DFT results

Formula; Space group; Functional; Total magnetic moment per atom [μ_B/atom]
Sr2ZnGeS5; P4/nmm; r2SCAN meta-GGA; 0.0
Li2MnH5; Pmn21, orthorhombic; r2SCAN meta-GGA; 0.0